First-principles data

With r2SCAN meta-GGA, we obtain for the Mn-Co-Al compound MnCoAl₂ (P4/mmm) a formation energy per atom of -0.41 eV per atom.
With r2SCAN meta-GGA, we obtain for ZrPtGe (zirconium platinum germanide) (P6̄m2) a formation energy per atom of -1.00 eV per atom.
Calculations on Cs₂LiPSe₄ (Fddd) with r2SCAN meta-GGA yield a formation energy per atom of -1.03 eV per atom.
With PBE0, we obtain for FePS3 (C2/m) a formation energy per atom of -0.56 eV per atom.